Computed values

At the DFT-r2SCAN level, SrAg<sub>5</sub> (space group P6/mmm) (biaxially strained by -1.5% in the (11-20) plane) shows a lowest optical phonon at the zone centre (negative if imaginary) of 51.09 cm⁻¹.